Computed values

Formula; Space group; Method; Remark; Result
intermetallic LiSrBi; Pnma; hybrid DFT (HSE06); -; total magnetic moment per formula unit 0.00 μB
Fe2Ni; C2/m; DFT (PBEsol); -; magnetic moment 5.35 μB per formula unit
intermetallic HfAgSn2; Pmma; DFT (r2SCAN); -; magnetic moment per formula unit 0.00 μB
quaternary Heusler CoFeSiV; -; optB88-vdW+SOC; -; net magnetic moment 1.94 μB/formula unit
Ag2SSiTe2; Cmc21; DFT (r2SCAN); -; total spin moment 0.00 μB per formula unit
rhenium nickel silicide ReNiSi; P-62m; DFT (r2SCAN); -; net magnetic moment per formula unit 0.00 μB
molybdenum carbide MoC; I41md; DFT (r2SCAN); -; net magnetic moment 0.00 μB/formula unit
ClInO; Pmmn; HSE06+D3; -; net magnetic moment per formula unit 0.00 μB
CdGaPS; P3m1; DFT (r2SCAN); -; total spin moment per formula unit 0.00 μB
Ba2LuS2Sb; I4/mmm; r2SCAN+rVV10; -; total spin moment 0.00 μB per formula unit
Gd2Co7-type Ni7Y2; -; DFT (r2SCAN); the magnetic order is undecided; total magnetic moment 1.72 μB per formula unit
FPrTe; P4/nmm; hybrid DFT (HSE06); another spin order may be lower; total spin moment 2.00 μB/formula unit
Ti3WMo2B4; Pm; DFT (r2SCAN); -; net moment per formula unit 0.00 μB
CoVWN4; P-4m2; DFT (r2SCAN); -; total magnetic moment per formula unit 0.00 μB
nickel molybdenum sulfide NiMo13S26; R3; HSE06+D3; -; net magnetic moment 0.00 μB/formula unit
iron arsenide Fe2As; P4/nmm; r2SCAN+rVV10; -; net magnetic moment per formula unit 0.00 μB
Mg3FeSi2O8; P21/c; r2SCAN+U; -; net magnetic moment 4.00 μB/formula unit
Hf6VZn5; Cmmm; DFT (r2SCAN); -; magnetic moment per formula unit 0.00 μB
MgMoO6Te; P21212; r2SCAN+rVV10; -; magnetic moment 0.00 μB per formula unit
Cl8I3Sb; P-1; r2SCAN+rVV10; -; total magnetic moment 0.00 μB per formula unit
MgZn2P2; P42/nmc; r2SCAN+rVV10; -; total spin moment 0.00 μB/formula unit
actinium phosphide AcP; P63/mmc; hybrid DFT (HSE06); -; total magnetic moment 0.00 μB per formula unit
manganese rhodium germanide MnRhGe; P-62m; DFT (PBEsol); another spin order may be lower; net magnetic moment 3.90 μB per formula unit
ruthenium molybdenum fluoride RuMoF6; Fm-3m; r2SCAN+U; -; total magnetic moment per formula unit 0.00 μB
Sc2TcSi2; P4/mbm; DFT (r2SCAN); -; total spin moment 0.00 μB/formula unit
intermetallic FeCoNi4; Pmm2; BEEF-vdW; another spin order may be lower; total magnetic moment per formula unit 6.87 μB
CrB-type BMn; -; DFT (PBE); -; magnetic moment per formula unit 1.74 μB
ClO4PTh; P21/c; r2SCAN+rVV10; -; magnetic moment 0.00 μB per formula unit
CaAlSiO4(OH); P212121; DFT (r2SCAN); -; magnetic moment 0.00 μB per formula unit
lutetium uranium nitride Lu7U2N10; R-3m; DFT (r2SCAN); the magnetic order is undecided; net magnetic moment 2.52 μB per formula unit
Ca4CoSe5; R-3m; hybrid DFT (HSE06); another spin order may be lower; magnetic moment 3.0 μB per formula unit
CaF2-type NiSi2; -; DFT (r2SCAN); -; total magnetic moment per formula unit 0.00 μB